Computed values

Compound; Symmetry; Theory; Remark; Result
CrGe2Se3; Immm; optB88-vdW; another spin order may be lower; total magnetic moment per formula unit 4.00 μB
FeCN2 (iron cyanamide); P-6m2; DFT (LDA); -; total spin moment per formula unit 0.00 μB
Ni3Pd; I4/mmm; DFT-r2SCAN; -; total magnetic moment per formula unit 2.68 μB
Lu3HfV4O12; P21/m; DFT-r2SCAN; -; magnetic moment 9.0 μB/formula unit
SrP2; P21/c; DFT-HSE06; -; net magnetic moment 0.00 μB per formula unit
Li2RhGe; F-43m; DFT-r2SCAN; -; magnetic moment per formula unit 0.00 μB
Cs4Rb3GdO5; R3; DFT-PBE; -; total magnetic moment 7.00 μB per formula unit
ZrS2 (zirconium disulphide); C2/m; r²SCAN+rVV10; -; net moment per formula unit 0.00 μB
Ce2Fe2O3S2; I4/mmm; DFT-r2SCAN; -; net moment per formula unit 9.12 μB
Tl(PF6)Ar2; Fm-3m; DFT-r2SCAN; -; magnetic moment 0.00 μB/formula unit
YBr3; R-3; r²SCAN+rVV10; -; magnetic moment per formula unit 0.00 μB
Pb2FeNbO6; Fm-3m; DFT-r2SCAN; another spin order may be lower; magnetic moment 5.0 μB per formula unit
MoOF3 (molybdenum oxide trifluoride); Cm; r²SCAN+U+rVV10; -; magnetic moment 0.00 μB per formula unit
ScV2Ge; Cmcm; DFT-r2SCAN; the magnetic order is undecided; net moment per formula unit 0.41 μB
Ni4GaGe; Pmn21; DFT-r2SCAN; -; total spin moment per formula unit 0.00 μB
Ti5FeCo6; Immm; DFT-r2SCAN; -; magnetic moment 9.15 μB/formula unit